Compound, Space group, Method, Permittivity at 633 nm (ε1), Permittivity at 633 nm (ε2)
RhIrAl₂, "P4/mmm, no. 123", r2SCAN, 1.2, 15
Y3Ir4P4, Immm, r2SCAN, 8.5, 15
Y₄Pt₂O, "P2₁/m, no. 11", r2SCAN, -4.6, 11
Ta2IrSe6, C2/m, r2SCAN+rVV10, 11, 4.8
ZnGa₆Sn, "P4/mmm, no. 123", r2SCAN, -57, 21
Ca₆Au₅Ga, "Immm, no. 71", r2SCAN, -8.1, 3.5
Rh₄Cu₅, "I4/mmm, no. 139", r2SCAN, -16, 26
MgAg2ZnGa, P3m1, r2SCAN, -0.63, 27
CoIr, "C2/m, no. 12", r2SCAN, -7.9, 39
Ti₄Ta₂WMo₂, "P1̄, no. 2", r2SCAN, -4.9, 20
SrAuIn₅, "P4/mmm, no. 123", r2SCAN, -19, 21
Gd₄BC₂Br₃, "P2₁/m, no. 11", r2SCAN, 6.3, 4.5
SrIrInSn, "R3m, no. 160", r2SCAN, -3.5, 14
PtInTe, "Pca2₁, no. 29", r2SCAN, 10, 15
MgTi₄SnC₂, "P6̄m2, no. 187", r2SCAN, -0.02, 17
CaRh₂Ga₃, "Cmcm, no. 63", r2SCAN, -4.3, 12